Simulation summary

compound & symmetry & functional & result \\
\hline
Mg$_2$SnGeN$_4$ & Pmn2$_1$ & r²SCAN+rVV10 & cell volume V (16 atoms) 202.7 Å³ \\
Rb$_2$LiBS$_3$ & C2 & r²SCAN+rVV10 & cell volume V (Z = 4) 698.3 Å³ \\
YPtNiIn & P6$_3$mc & MACE-MPA-0 (machine-learned potential) & cell volume V (8 atoms) 155.4 Å³; volume per atom 19.43 Å³ \\
Ag$_2$In & Cmcm & PET-OMAD-S (machine-learned potential) & cell volume V 218.8 Å³; number of formula units Z 4 \\
PbSn$_4$S$_5$ & I4/mmm & r2SCAN & cell volume V 501.4 Å³; number of formula units Z 2; volume per atom 25.07 Å³ \\
B2 CsI & - & LDA & cell volume V 85.60 Å³; number of atoms in the cell 2 \\
Ge2SSe2Te & P3m1 & SCAN+rVV10 & cell volume V (6 atoms) 140.3 Å³ \\
Co$_2$PtPdSi$_2$ & P4mm & vdW-DF3-opt1 & cell volume V (Z = 1) 75.20 Å³ \\
Ni2Ge & C2/m & r2SCAN & cell volume V (Z = 4) 141.6 Å³ \\
V3IrN & Pm-3m & LDA & cell volume V 57.25 Å³; number of formula units Z 1 \\
In$_6$NPAs$_4$ & Pm & GFN1-xTB (tight binding) & cell volume V (Z = 1) 303.2 Å³ \\
Y$_2$CoNi$_3$Ga$_4$ & P$\bar{4}$m2 & r2SCAN & cell volume V 160.5 Å³; number of atoms in the cell 10 \\
ZrTi$_3$O$_8$ & P$\bar{4}$m2 & PET-MAD-S 1.6 (machine-learned potential) & cell volume V 145.1 Å³; number of atoms in the cell 12 \\
AgZnInTe$_3$ & Cm & r²SCAN+rVV10 & cell volume V 379.9 Å³; number of formula units Z 2 \\
Ba$_2$AlVO$_6$ & Fm$\bar{3}$m & N12 & cell volume V (40 atoms) 465.2 Å³ \\
ReF$_4$ & I4/mmm & r²SCAN+rVV10 & cell volume V 119.5 Å³; number of formula units Z 2 \\